Calculated properties

BrEu2H3 in P-3m1 by DFT (r2SCAN) => mean electron effective mass 0.59 m_e
C5H6S4 in C2/c by r2SCAN+rVV10 => mean electron effective mass 8.40 m_e
SrBiO2F in P21/m by DFT (r2SCAN) => mean electron effective mass 0.81 m_e
BiLi3Se4 in I-42m by DFT (r2SCAN) (remark: doubtful) => mean electron effective mass 0.58 m_e